DFT results

Within HSE, the point defect Te(Sb) in alpha-MgAgSb (remark: further charges may be stable) is found to have a charge-state transition level (+1/0) referenced to the VBM of 0.30 eV and a charge-state transition level (+1/0) under the CBM of 0.00 eV.

Within HSE, Mg7CuSi4 [P-1] (close pair) is found to have an average DOS within approximately ±0.4 eV of the Fermi level of 0.214 states/eV per atom.

Within r²SCAN+rVV10, KIO2Cl2 [Cmcm] is found to have a number of electrons in occupied 3p states per K atom of 6.0, a normalized first moment of the occupied K 3p projected density of states about the VBM of -10.93 eV, a number of electrons in occupied 5p states per I atom of 2.4, a normalized first moment of the occupied I 5p projected density of states about the VBM of -4.59 eV, a number of electrons in occupied 3p states per Cl atom of 5.5 and a normalized first moment of the occupied Cl 3p projected density of states about the VBM of -0.80 eV.

Ba2CaSnS4 [P2/m] was studied in r²SCAN+rVV10, where its convex hull distance ΔE_hull equals 99 meV atom⁻¹, its atomization energy per atom equals 4.70 eV atom⁻¹, its density equals 4.16 g cm⁻³ and its formation energy per atom including spin-orbit coupling equals -1.897 eV atom⁻¹.

Zn4SSe2Te [Pmm2] was studied in DFT-LDA (remark: doubtful), where its hole effective mass m_h* harmonically averaged over directions equals 0.416 mₑ.

Within HSE12s, the point defect Ga(Tl) in AgCuTl2Cl6 [I4/mmm] (1 in 8) is found to have an average DOS within approximately ±0.4 eV of the Fermi level of 0.208 states/eV per atom.

Within r²SCAN, SrCu(SeO3)2 [C2/c] (at 300 K) is found to have a lattice thermal conductivity of 2.8 W/(m·K), an isotopically pure lattice thermal conductivity of 2.8 W/(m·K), a lattice thermal conductivity at a grain size of 100 nm of 2.2 W/(m·K), a lattice contribution to the thermal diffusivity of 1.3 mm²/s, a volumetric specific heat at constant volume of 2.09 MJ/(m³ K) and a mode-heat-capacity-weighted average anharmonic linewidth as a percentage of frequency of 2.4.

Sc2Ni4Pd2B [P4/mmm] was studied in r²SCAN, where its Pd quadrupolar coupling constant C_Q (absolute value) equals 149 MHz, its highest ν_NQR(Pd) equals 44.3 MHz, its V_zz at the B nucleus equals -0.17 ×10²¹ V/m², its η of the EFG at B equals 0.00, its B quadrupolar coupling constant C_Q (absolute value) equals 0.167 MHz and its highest ν_NQR(B) equals 0.083 MHz.